Crystal, Space group, Case, Theory, Remark, Result
Ge2Ir2NbTa, Pm, -, r2SCAN meta-GGA, -, Pugh's ratio B/G 2.49; longitudinal wave speed c_L 5.10 km s⁻¹; transverse speed of sound 2.61 km s⁻¹; average sound speed v_avg 2.92 km s⁻¹; Debye temperature T_D 333 K; minimum phonon thermal conductivity 0.84 W m-1 K-1
normal spinel manganese gallium oxide, -, -, r2SCAN+U, -, heat capacity per unit mass at 300 K 0.522 kJ/(kg K)
Ge2IrRhSr, P4/nmm, -, r2SCAN meta-GGA, -, CIELAB lightness L* 79; redness (a*) 4; CIE b* 3; C* (CIELAB color) 5
Cs2F12Ni3Pu, C2/m, -, r2SCAN+U, -, Cs 5p orbital occupancy per atom 6.0; barycentre of the filled part of the Cs 5p band referenced to the valence band edge E_v -6.55 eV; Ni 3d orbital occupancy per atom 8.1; barycentre of the filled part of the Ni 3d band referenced to the valence band edge E_v -1.98 eV; Pu 6d orbital occupancy per atom 1.1; barycentre of the filled part of the Pu 6d band referenced to the valence band edge E_v -5.08 eV
GeIrMn2, P4/mmm, -, WC, doubtful: the result may owe much to the strain of another method's geometry, net spin moment 1.37 μ_B/atom
Ca2O4Pd, Pbam, La-for-Ca substitution, HSE06 hybrid DFT, further charges may be stable, donor level (+1/0) above E_v 1.67 eV; donor level (+1/0) below E_c 0.77 eV
TlLu(CO3)2, C2/c, -, r2SCAN meta-GGA, -, C11 96.5 GPa; C12 83.7 GPa; C13 20.4 GPa; C22 153 GPa; C23 6.6 GPa; C33 58.0 GPa
Tb2Fe3Si5, P4/mnc, -, r2SCAN meta-GGA, -, C11 308 GPa; C12 58.2 GPa; C13 79.8 GPa; C33 221 GPa; C44 114 GPa; C66 108 GPa
LaGaOSe2, Pca21, -, r2SCAN meta-GGA, -, electron m* (∥ c) 0.99 m0; electron m* (∥ a) 1.1 m0; electron effective mass along b 11 m0
BaSr2S3, P-3m1, at 300 K, r2SCAN+rVV10, -, κ_L along a 5.9 W m-1 K-1; lattice thermal conductivity along the b axis 5.9 W m-1 K-1; κ_lat (c axis) 5.8 W m-1 K-1
BiSb3Te6, R-3m, electrons, HSE06 + spin-orbit coupling, -, thermoelectric power at 600 K and a carrier density of 1e+18 cm⁻³ 27 uV/K; thermoelectric power at 600 K and a carrier density of 1e+19 cm⁻³ -108 uV/K; thermoelectric power at 600 K and a carrier density of 1e+20 cm⁻³ -89 uV/K
C8H8Br2CoN2S2(010) surface, C2/c, "outermost layer 2 Br, subsurface 4 H", r2SCAN+rVV10, -, surface energy per unit area 0.21 J m-2